Computed values

When the (21-30) surface of 2H-AgInO2 in P63/mmc (ending in AgO2 over 2 In) is calculated with r2SCAN meta-GGA, the E_surf is 1.0 J m⁻². When a (101̄1) slab of hexagonal Bi₅TiLa₃ in No. 193 (a half layer of TiBi₂ termination above La) is calculated with r2SCAN+rVV10, the E_surf is 0.9 J m⁻². We ran r2SCAN meta-GGA on the (110) surface of Ti2In5 in P4/mbm (ending in 2 In (out of TiIn2) over Ti (out of TiIn2) and 2 In) and found that its E_surf is 1.1 J m⁻². We ran r2SCAN meta-GGA on the (10-1) surface of Y4Mg3Ru2 in P2/m (ending in half a plane of Mg over YMg) and found that its E_surf is 0.8 J m⁻². We ran r2SCAN meta-GGA on a (1 1 0) slab of orthorhombic Cu₂La₂O₅ in No. 55 (a half layer of O termination above La) and found that its E_surf is 1.2 J m⁻². When a (112̄0) slab of hexagonal Bi₂OsSc₆ in No. 189 is calculated with r2SCAN meta-GGA, the E_surf is 1.0 J m⁻². We ran r2SCAN+U+rVV10 on a (1 0 3) slab of tetragonal CuGd₂O₄ in No. 139 (remark: may be polar) and found that its E_surf is 1.5 J m⁻². When a (1 0 0) slab of orthorhombic IrRhSb in No. 62 is calculated with r2SCAN meta-GGA, the E_surf is 1.2 J m⁻². We ran r2SCAN meta-GGA on a (101̄1) slab of rhombohedral Ga₅Ba₆N in No. 167 and found that its E_surf is 0.6 J m⁻². When a (2 1 0) slab of tetragonal AlZnCaSbO₆ in No. 86 is calculated with r2SCAN meta-GGA, the E_surf is 1.6 J m⁻². When a (0 0 1) slab of cubic AgCo₄Se₈ in No. 216 (5.0 Å film) is calculated with r2SCAN meta-GGA, the E_surf is 0.4 J m⁻². When a (0 1 0) slab of orthorhombic Au₂PdY in No. 59 (a half layer of Au termination above YPd) is calculated with r2SCAN meta-GGA, the E_surf is 1.3 J m⁻². When a (0 0 1) slab of monoclinic NdCF in No. 12 is calculated with r2SCAN+rVV10, the E_surf is 0.7 J m⁻². When a (0 0 1) slab of tetragonal FeTcTi₂ in No. 123 is calculated with r2SCAN meta-GGA, the E_surf is 2.3 J m⁻². When a (3 1 1̄) slab of monoclinic IrZr₄Si₄ in No. 12 is calculated with r2SCAN meta-GGA, the E_surf is 2.1 J m⁻². When a (1 5 1) slab of orthorhombic Pt₄Mn in No. 65 is calculated with r2SCAN meta-GGA, the E_surf is 1.8 J m⁻².